Calculated properties

| formula | space group | method | result |
|---|---|---|---|
| MgPdGa | P$\bar{6}$m2 | r2SCAN | distance to the convex hull 34 meV/atom; energy of cohesion 3.44 eV atom⁻¹; D(E$_{F}$) 0.26 per eV per atom; γ$_{bare}$ 1.83 mJ/(mol K²); ρ 6.78 g/cm³ |
| Lu$_{3}$Pt | Pnma | r2SCAN | distance to the convex hull 17 meV/atom; energy of cohesion 5.44 eV atom⁻¹; D(E$_{F}$) 0.95 per eV per atom; γ$_{bare}$ 8.92 mJ/(mol K²); ρ 11.83 g/cm³; SOC-corrected formation energy -0.771 eV atom⁻¹ |
| CeCo2Ga8 | Pbam | r2SCAN | distance to the convex hull 0.0 meV/atom; energy of cohesion 3.64 eV atom⁻¹; D(E$_{F}$) 0.29 per eV per atom; γ$_{bare}$ 7.6 mJ/(mol K²); ρ 7.72 g/cm³ |
| La$_{5}$Rh$_{2}$Ge$_{5}$ | C2/m | r2SCAN | distance to the convex hull 97 meV/atom; energy of cohesion 5.04 eV atom⁻¹; D(E$_{F}$) 0.48 per eV per atom; γ$_{bare}$ 13.7 mJ/(mol K²); ρ 7.02 g/cm³ |
| AgAu$_{2}$GaTe$_{4}$ | I$\bar{4}$2m | r2SCAN+rVV10 | distance to the convex hull 101 meV/atom; energy of cohesion 3.07 eV atom⁻¹; D(E$_{F}$) 0.59 per eV per atom; γ$_{bare}$ 11.12 mJ/(mol K²); ρ 7.56 g/cm³; SOC-corrected formation energy -0.087 eV atom⁻¹ |
| Ba$_{12}$Pt$_{5}$P | C2/m | r2SCAN+rVV10 | distance to the convex hull 33 meV/atom; energy of cohesion 4.08 eV atom⁻¹; D(E$_{F}$) 0.64 per eV per atom; γ$_{bare}$ 27.2 mJ/(mol K²); ρ 5.39 g/cm³; SOC-corrected formation energy -0.661 eV atom⁻¹ |
| Ag2GaSe2S | Cc | r2SCAN | distance to the convex hull 78 meV/atom; energy of cohesion 3.12 eV atom⁻¹; D(E$_{F}$) 0.61 per eV per atom; γ$_{bare}$ 8.58 mJ/(mol K²); ρ 5.45 g/cm³ |
| LaRh$_{3}$BAs | Cmcm | r2SCAN | distance to the convex hull 70 meV/atom; energy of cohesion 5.69 eV atom⁻¹; D(E$_{F}$) 0.38 per eV per atom; γ$_{bare}$ 5.40 mJ/(mol K²); ρ 8.71 g/cm³ |
| Cs$_{3}$SrNp$_{2}$O$_{9}$ | P$\bar{3}$m1 | r2SCAN | distance to the convex hull 76 meV/atom; energy of cohesion 5.23 eV atom⁻¹; D(E$_{F}$) 0.74 per eV per atom; γ$_{bare}$ 26.4 mJ/(mol K²); ρ 6.90 g/cm³; SOC-corrected formation energy -2.733 eV atom⁻¹ |
| Cu3Ag | P4/nmm | r2SCAN | distance to the convex hull 57 meV/atom; energy of cohesion 3.58 eV atom⁻¹; D(E$_{F}$) 0.29 per eV per atom; γ$_{bare}$ 2.76 mJ/(mol K²); ρ 9.58 g/cm³ |
| Ba$_{2}$AgGa$_{3}$Al$_{4}$ | P$\bar{4}$m2 | r2SCAN | distance to the convex hull 30 meV/atom; energy of cohesion 3.36 eV atom⁻¹; D(E$_{F}$) 0.35 per eV per atom; γ$_{bare}$ 8.2 mJ/(mol K²); ρ 5.09 g/cm³ |
| MnAu$_{7}$In$_{2}$Sb$_{2}$ | I4/mmm | r2SCAN | distance to the convex hull 82 meV/atom; energy of cohesion 3.20 eV atom⁻¹; D(E$_{F}$) 0.41 per eV per atom; γ$_{bare}$ 11.6 mJ/(mol K²); ρ 11.85 g/cm³; SOC-corrected formation energy -0.121 eV atom⁻¹ |
| Sc$_{2}$MgPt$_{4}$Al | P4/mmm | r2SCAN | distance to the convex hull 38 meV/atom; energy of cohesion 5.67 eV atom⁻¹; D(E$_{F}$) 0.35 per eV per atom; γ$_{bare}$ 6.56 mJ/(mol K²); ρ 11.77 g/cm³; SOC-corrected formation energy -1.134 eV atom⁻¹ |
| TiNi6Cu | P4/mmm | r2SCAN | distance to the convex hull 42 meV/atom; energy of cohesion 4.75 eV atom⁻¹; D(E$_{F}$) 0.79 per eV per atom; γ$_{bare}$ 14.88 mJ/(mol K²); ρ 8.70 g/cm³ |
| Hf$_{2}$TiIr$_{2}$In$_{3}$ | Amm2 | r2SCAN | distance to the convex hull 14 meV/atom; energy of cohesion 5.51 eV atom⁻¹; D(E$_{F}$) 0.27 per eV per atom; γ$_{bare}$ 5.12 mJ/(mol K²); ρ 12.36 g/cm³; SOC-corrected formation energy -0.654 eV atom⁻¹ |
| NiPdPt | Cmcm | r2SCAN | distance to the convex hull 46 meV/atom; energy of cohesion 4.86 eV atom⁻¹; D(E$_{F}$) 0.79 per eV per atom; γ$_{bare}$ 5.61 mJ/(mol K²); ρ 14.36 g/cm³; SOC-corrected formation energy -0.040 eV atom⁻¹ |
| KPtCl$_{6}$ | C2/c | r2SCAN+rVV10 | distance to the convex hull 64 meV/atom; energy of cohesion 2.88 eV atom⁻¹; D(E$_{F}$) 0.54 per eV per atom; γ$_{bare}$ 10.24 mJ/(mol K²); ρ 3.91 g/cm³; SOC-corrected formation energy -1.029 eV atom⁻¹ |
| RhIr5 | P4/mmm | r2SCAN | distance to the convex hull 6 meV/atom; energy of cohesion 6.85 eV atom⁻¹; D(E$_{F}$) 0.90 per eV per atom; γ$_{bare}$ 12.72 mJ/(mol K²); ρ 20.85 g/cm³; SOC-corrected formation energy -0.015 eV atom⁻¹ |
| Ba$_{2}$Au$_{4}$GeSi$_{3}$ | P$\bar{4}$m2 | r2SCAN | distance to the convex hull 60 meV/atom; energy of cohesion 4.05 eV atom⁻¹; D(E$_{F}$) 0.42 per eV per atom; γ$_{bare}$ 10.0 mJ/(mol K²); ρ 9.35 g/cm³; SOC-corrected formation energy -0.506 eV atom⁻¹ |
| Sc4PdPt2 | R-3m | r2SCAN | distance to the convex hull 12 meV/atom; energy of cohesion 5.60 eV atom⁻¹; D(E$_{F}$) 0.51 per eV per atom; γ$_{bare}$ 8.47 mJ/(mol K²); ρ 8.21 g/cm³; SOC-corrected formation energy -1.082 eV atom⁻¹ |
| PrMgSn | Pnma | r2SCAN | distance to the convex hull 22 meV/atom; D(E$_{F}$) 0.45 per eV per atom; γ$_{bare}$ 3.21 mJ/(mol K²); ρ 5.72 g/cm³; non-4f contribution to the total magnetic moment 0.67 μB per formula unit; SOC-corrected formation energy -0.679 eV atom⁻¹ |
| Zr6AgAs2 | P-62m | r2SCAN | distance to the convex hull 109 meV/atom; energy of cohesion 5.39 eV atom⁻¹; D(E$_{F}$) 0.73 per eV per atom; γ$_{bare}$ 15.48 mJ/(mol K²); ρ 7.25 g/cm³ |
| La$_{2}$NiSi$_{2}$ | C2/m | r2SCAN | distance to the convex hull 25 meV/atom; energy of cohesion 5.13 eV atom⁻¹; D(E$_{F}$) 0.44 per eV per atom; γ$_{bare}$ 5.15 mJ/(mol K²); ρ 5.81 g/cm³ |
| BaLaTi$_{2}$O$_{6}$ | P4/mmm | r2SCAN+U | distance to the convex hull 3 meV/atom; D(E$_{F}$) 0.19 per eV per atom; γ$_{bare}$ 4.5 mJ/(mol K²); ρ 6.20 g/cm³ |
| Y8NiSn2 | C2/m | r2SCAN | distance to the convex hull 113 meV/atom; energy of cohesion 4.39 eV atom⁻¹; D(E$_{F}$) 0.78 per eV per atom; γ$_{bare}$ 20.1 mJ/(mol K²); ρ 5.40 g/cm³; SOC-corrected formation energy -0.382 eV atom⁻¹ |
| YRuIn | P2$_{1}$/m | r2SCAN | distance to the convex hull 61 meV/atom; energy of cohesion 4.68 eV atom⁻¹; D(E$_{F}$) 0.61 per eV per atom; γ$_{bare}$ 4.32 mJ/(mol K²); ρ 8.00 g/cm³ |
| ScNi$_{4}$Sb | F$\bar{4}$3m | r2SCAN | distance to the convex hull 152 meV/atom; energy of cohesion 4.54 eV atom⁻¹; D(E$_{F}$) 0.56 per eV per atom; γ$_{bare}$ 7.86 mJ/(mol K²); ρ 8.30 g/cm³; SOC-corrected formation energy -0.338 eV atom⁻¹ |
| TaCoAu | I4mm | r2SCAN | distance to the convex hull 43 meV/atom; energy of cohesion 5.46 eV atom⁻¹; D(E$_{F}$) 0.19 per eV per atom; γ$_{bare}$ 1.32 mJ/(mol K²); ρ 15.93 g/cm³; SOC-corrected formation energy -0.123 eV atom⁻¹ |
| Sc$_{2}$MgRh$_{2}$ | P4/mbm | r2SCAN | distance to the convex hull 95 meV/atom; energy of cohesion 4.89 eV atom⁻¹; D(E$_{F}$) 0.35 per eV per atom; γ$_{bare}$ 4.15 mJ/(mol K²); ρ 5.89 g/cm³ |
| V$_{2}$GaGe$_{2}$ | Cmce | r2SCAN | distance to the convex hull 65 meV/atom; energy of cohesion 4.22 eV atom⁻¹; D(E$_{F}$) 0.53 per eV per atom; γ$_{bare}$ 6.25 mJ/(mol K²); ρ 7.02 g/cm³ |
| Sc$_{6}$Ir$_{5}$Ga | Immm | r2SCAN | distance to the convex hull 13 meV/atom; energy of cohesion 6.25 eV atom⁻¹; D(E$_{F}$) 0.18 per eV per atom; γ$_{bare}$ 5.2 mJ/(mol K²); ρ 10.67 g/cm³; SOC-corrected formation energy -1.022 eV atom⁻¹ |
| Mg$_{3}$Rh | P6$_{3}$cm | r2SCAN | distance to the convex hull 4 meV/atom; energy of cohesion 2.98 eV atom⁻¹; D(E$_{F}$) 0.41 per eV per atom; γ$_{bare}$ 3.88 mJ/(mol K²); ρ 3.96 g/cm³ |